r2SCAN+rVV10 gives C₁₁H₁₂O₅ (space group P1̄) a ⟨q_Bader⟩(C) of 0.46 e, a ⟨q_Bader⟩(H) of 0.07 e and a ⟨q_Bader⟩(O) of -1.18 e.

r²SCAN predicts that Hf2ZrNi4Bi4 (space group I-42m) has an energy above the ground-state hull of 0.0 meV atom⁻¹, an E_coh per atom of 4.59 eV/atom, a density ρ of 10.82 g/cc and a DFT+SOC formation energy of -0.345 eV/atom.

r²SCAN predicts that La₂Zn₃Al₅ (space group P4̄m2) has an elastic shear modulus of 49.8 GPa, an E of 123 GPa, a Poisson ratio (ν) of 0.23, a density ρ of 5.01 g/cc, a bulk modulus of 76.7 GPa and a universal anisotropy index A^U of 0.36.

r2SCAN+rVV10 gives Ba₂Pd₃AuSb₄ (space group P4̄m2) an unscreened free-electron (Drude) plasma energy of 4.05 eV, a minimum unscreened plasma energy over polarizations of 2.95 eV, a lowest plasmon energy of 11.96 eV, a localized surface plasmon resonance quality factor −ε_1/ε_2 at 633 nm of 0.26, a total solar absorptance of an opaque surface of 44 % and a T_vis of a 10 nm film of 46 %.

r²SCAN predicts that Sr₅CaAl₂O₈F₂ (space group Fmm2) has a Frohlich constant for electrons of 2.74, a polaronic binding energy of a conduction electron of 147 meV, an electron-polaron mass m_pol of 0.74 m_e and an average LO phonon energy of 52 meV.

r²SCAN gives ScSeO₄ (space group Pc) a ⟨q_Bader⟩(Sc) of 2.13 e, a ⟨q_Bader⟩(Se) of 2.58 e and a ⟨q_Bader⟩(O) of -1.18 e.

r²SCAN gives Au₄In (space group C2/m) a ⟨q_Bader⟩(Au) of -0.24 e and a ⟨q_Bader⟩(In) of 0.96 e.

r²SCAN gives Y₂SbO₂ (space group I4/mmm) an elastic shear modulus of 36.3 GPa, an E of 94.6 GPa, a Poisson ratio (ν) of 0.30, a density ρ of 5.61 g/cc, a bulk modulus of 78.9 GPa and a universal anisotropy index A^U of 1.1.

HSE predicts that Al₂InP₃ (space group P6₃22) (-2.4% biaxial strain parallel to (101̄0)) has a minimum optical phonon frequency ω_min at the Γ point (imaginary modes negative) of -58.78 cm^-1.

r²SCAN predicts that Sr6HfO8 (space group Fm-3m) has a r2SCAN phonon thermal conductivity in the a direction at 300 K from Boltzmann transport theory of 4.84 W/m·K, a lattice thermal conductivity along the b axis at 300 K (BTE, r2SCAN) of 4.84 W/m·K, a c-axis κ_lat at 300 K from first-principles Boltzmann transport (r²SCAN) of 4.84 W/m·K, a Λ_50 at 300 K (phonon BTE, r2SCAN) of 44.7 nm, a Tr(κ_L)/3 of the isotopically pure material at 300 K (BTE, r2SCAN functional) of 4.86 W/m·K and a four-phonon scattering rate of heat-carrying phonons normalized to their total rate at 300 K (Boltzmann equation, r2SCAN functional) of 4.5 %.

r²SCAN gives Ag/Co an excess energy per unit interface area of 1.13 J m⁻² and an interfacial work of separation of 2.19 J m⁻².

r²SCAN gives Ba6Au5Bi (space group Immm) a ρλ product along the least favorable axis of 36.1 ×10⁻¹⁶ Ω m².